formula; space group; theory; result
ZrNbZn2; Amm2; r²SCAN; "cell volume V 139.9 Å³; number of formula units Z 2; volume per atom 17.49 Å³"
CdZn2S2Se; I-4m2; SOGGA; "cell volume (12 atoms) 261.8 Å³; volume per atom 21.82 Å³"
Ge2Zr; Fddd, No. 70; HSE; "unit cell volume (24 atoms) 429.7 Å³; volume per atom 17.90 Å³"
MoNi2Pd6; C2/m, No. 12; r²SCAN; unit cell volume (18 atoms) 252.5 Å³